{"formula": "alpha-Zn2V2O7", "sg": "C2/c", "case": "interstitial V", "xc": "r2SCAN with HSE06 band edges", "remark": "further charges may be stable", "(3+/2+) charge transition level above the VBM [eV]": 2.22, "(3+/2+) charge transition level below the CBM [eV]": 1.82, "(2+/+) charge transition level above the VBM [eV]": 2.67, "(2+/+) charge transition level below the CBM [eV]": 1.36}
{"formula": "Mo2O9Zn3", "sg": "P2_1/m", "case": "Mo antisite on the Zn site, site 2e at 0.35 0.25 0.2", "xc": "r2SCAN with HSE06 band edges", "(3+/2+) charge transition level above the VBM [eV]": 1.23, "(3+/2+) charge transition level below the CBM [eV]": 3.26, "(2+/+) charge transition level above the VBM [eV]": 2.35, "(2+/+) charge transition level below the CBM [eV]": 2.14}
{"formula": "HfO4Zr", "sg": "Pc", "case": "interstitial H paired with a vacant Zr site, an ordered alloy", "xc": "PBE0", "remark": "the host may rearrange around v_Zr–H_i(0)", "(0/−) charge transition level above the VBM [eV]": 1.98}
{"formula": "GaInO4Zn", "sg": "P2/m", "case": "vacant Ga site paired with a Sn-for-In substitution, an ordered alloy", "xc": "PBE0", "remark": "the host may rearrange around Sn_In–v_Ga(+1)", "(+/−) charge transition level above the VBM [eV]": 1.67}
{"formula": "Gd2S3-type O3Y2", "case": "vacant Y site, site 4c at 0.18 0.25 0.2", "xc": "HSE", "(−/3−) charge transition level above the VBM [eV]": 0.99, "(−/3−) charge transition level below the CBM [eV]": 3.29}
{"formula": "corundum (Al2O3)", "case": "Zr-for-Al substitution paired with a Mg-for-Al substitution", "xc": "HSE", "(+/0) charge transition level above the VBM [eV]": 0.38, "(+/0) charge transition level below the CBM [eV]": 7.73, "(0/−) charge transition level above the VBM [eV]": 6.56, "(0/−) charge transition level below the CBM [eV]": 1.54, "(−/2−) charge transition level above the VBM [eV]": 7.92, "(−/2−) charge transition level below the CBM [eV]": 0.18}
{"formula": "BiInSe3", "sg": "R3m", "case": "Se antisite on the In site", "xc": "r2SCAN+rVV10 with HSE06 band edges", "(+/−) charge transition level above the VBM [eV]": 0.59, "(+/−) charge transition level below the CBM [eV]": 0.63}
{"formula": "BeHg4Se5", "sg": "I-4", "case": "Br-for-Se substitution, site 2c at 0 0.5 0.25", "xc": "HSE", "(+/0) charge transition level above the VBM [eV]": 0.62, "(+/0) charge transition level below the CBM [eV]": 0.00}
{"formula": "C13H20N2O", "sg": "P-1", "case": "vacant H site, site 2i at 0.09 0.23 0.51", "xc": "HSE", "(+/0) charge transition level above the VBM [eV]": 0.84, "(+/0) charge transition level below the CBM [eV]": 4.44, "(0/−) charge transition level above the VBM [eV]": 3.99, "(0/−) charge transition level below the CBM [eV]": 1.29}
{"formula": "orthorhombic CaF3K", "sg": "Pnma", "case": "La-for-Ca substitution", "xc": "r2SCAN with HSE06 band edges", "(+/0) charge transition level above the VBM [eV]": 8.10, "(+/0) charge transition level below the CBM [eV]": 0.86, "(0/−) charge transition level above the VBM [eV]": 8.80, "(0/−) charge transition level below the CBM [eV]": 0.16}
{"formula": "β-N4Si3", "case": "Hf-for-Si substitution paired with a Ge-for-Si substitution", "xc": "r²SCAN", "(0/2−) charge transition level above the VBM [eV]": 3.69}
{"formula": "4H-CSi", "case": "interstitial N paired with a C antisite on the Si site", "xc": "HSE", "remark": "C_Si–N_i(0) can rearrange into a lower defect; C_Si–N_i(-1) can rearrange into a lower defect; C_Si–N_i can rearrange into a lower defect", "(0/−) charge transition level above the VBM [eV]": 2.10, "(0/−) charge transition level below the CBM [eV]": 1.04}